Calculated properties

According to PET-MAD-S 1.6 (machine-learned potential), HfNbC (space group No. 160) has a lowest q = 0 optical phonon frequency ν_opt (minus sign if imaginary) of 141.9 cm⁻¹.
At the PBEsol level, lanthanum copper oxyselenide (space group No. 129) ((001) biaxial strain, ε = +3%) shows a lowest q = 0 optical phonon frequency ν_opt (minus sign if imaginary) of 17.38 cm⁻¹, an ε∞ (isotropic average) of 8.472 and a zero-frequency electronic refractive index (directional average) of 2.911.